1. Mo-Fe-Sn compound MoFeSn [F-43m, no. 216]: r2SCAN meta-GGA gap slope with pressure -0.7 meV/GPa, computed gap slope with log volume 0.13 eV, hydrostatic bulk modulus 188 GPa
2. BaPt4As6 [C2/c]: r2SCAN meta-GGA gap slope with pressure 11.0 meV/GPa, computed gap slope with log volume -1.37 eV, computed least direct gap slope with log volume -2.02 eV, hydrostatic bulk modulus 124 GPa
3. Rb2CdP2O7 [P21/c, no. 14]: r2SCAN meta-GGA gap slope with pressure 83.0 meV/GPa, computed gap slope with log volume -2.82 eV, computed least direct gap slope with log volume -3.22 eV, hydrostatic bulk modulus 34.0 GPa
4. In2SbP [Cm]: r2SCAN+rVV10 gap slope with pressure 89.3 meV/GPa, computed gap slope with log volume -5.04 eV, computed least direct gap slope with log volume -5.04 eV, hydrostatic bulk modulus 56.4 GPa
5. C10H10N4O [Cc, no. 9]: r2SCAN+rVV10 gap slope with pressure 17.7 meV/GPa, computed gap slope with log volume -0.25 eV, computed least direct gap slope with log volume -0.25 eV, hydrostatic bulk modulus 14.0 GPa
6. Y3Si5ON9 [Pbcm, no. 57]: r2SCAN meta-GGA gap slope with pressure 3.3 meV/GPa, computed gap slope with log volume -0.61 eV, computed least direct gap slope with log volume -1.77 eV, hydrostatic bulk modulus 184 GPa
7. BiAl2SbO8 [Cmmm, no. 65]: r2SCAN meta-GGA gap slope with pressure 41.1 meV/GPa, computed gap slope with log volume -8.54 eV, computed least direct gap slope with log volume -8.54 eV, hydrostatic bulk modulus 208 GPa
8. Li2Cu2TeO6 [C2/m, no. 12]: r2SCAN meta-GGA gap slope with pressure 6.2 meV/GPa, computed gap slope with log volume -0.43 eV, computed least direct gap slope with log volume -0.27 eV, log moment slope with log volume -0.01, hydrostatic bulk modulus 69.7 GPa